Computed values

La4Zn4SiGe3 (space group C2, #5) by PET-MAD-S 1.6 (machine-learned potential) → cell volume V 552.3 Å³, number of atoms in the cell 24, volume per atom 23.01 Å³
Cu2CdSnSeTe3 (space group Ama2, #40) by GGA-PBEsol → cell volume V 899.9 Å³, number of atoms in the cell 32, volume per atom 28.12 Å³
Mn3Rh (space group P-4m2, #115) by GGA-PBEsol → cell volume V (Z = 1) 47.19 Å³
C4H15B11Br6Si (space group P-1, #2) by rVV10 → cell volume V 964.0 Å³, number of atoms in the cell 74
BiTaSe3 (space group Pma2, #28) by GGA-PBE → cell volume V 504.0 Å³, number of formula units Z 4
Ba4Ge3S9Cl2 (space group P63, #173) by revPBE → cell volume V (36 atoms) 1112 Å³, volume per atom 30.90 Å³
Ni2GaSn2 (space group P-3m1) by r²SCAN → cell volume V (Z = 1) 83.80 Å³, volume per atom 16.76 Å³
Mn3O4 (manganese(II,III) oxide) (space group C2/c, #15) by r2SCAN+U → cell volume V (Z = 4) 328.2 Å³
FeIn2Si (space group P21, #4) by r²SCAN → cell volume V (32 atoms) 612.2 Å³
Mg4RhNi (space group I422, #97) by GGA-PBEsol → cell volume V (Z = 2) 210.0 Å³
PbCdSn2Se4 (space group C2/m, #12) by PET-MAD-S 1.6 (machine-learned potential) → cell volume V (16 atoms) 430.5 Å³
Cr2MnZnF8 (space group C2/m, #12) by MACE-MPA-0 (machine-learned potential) (remark: not the ground state) → cell volume V 321.4 Å³, number of atoms in the cell 24